DFT results

Formula & Symmetry & System & Method & Remark & Result \\
\hline
NbGa$_2$Al & I4/mmm & - & r2SCAN & - & volume 15.5 Å³ per atom \\
CsIr(PO$_4$)$_2$ & C2/m & - & r2SCAN shifted to the HSE06 gap & - & refractive index at 589 nm (at 10° from b) 4.43; refractive index at 589 nm (at 36° from a) 2.12; refractive index at 589 nm (at 28° from c) 2.44 \\
KLiTcCl$_6$ & P-31c & - & r2SCAN+rVV10 & - & calculated least direct gap 2.16 eV \\
OsIn2Ga & P42/mnm & - & r2SCAN+rVV10 & - & volume 20.9 Å³ per atom \\
MgBeTe$_2$ & P-4m2 & - & r2SCAN+rVV10 & - & electron density of states mass 1.0 m_e; effective density of conduction states at 300 K 2.5e+19 per cm³; distance to the next conduction band 0.00 eV; hole mass 0.58 m_e; hole density of states mass 1.6 m_e; effective density of valence states at 300 K 5.3e+19 per cm³ \\
PdGeTe3 & C2/m & - & ωB97X & doubtful & calculated smallest direct gap 5.082 eV; median energy of the optical transitions 8.603 eV \\
Cu2CdSiTe2S2 & C2 & - & r2SCAN & - & lattice thermal conductivity in its best direction at 300 K by the Boltzmann equation in r2SCAN 3.89 W/(m K) \\
Ni7PdGe8 & P-1 & (20-1) surface, no spin & r2SCAN & - & surface energy 1.34 J/m² \\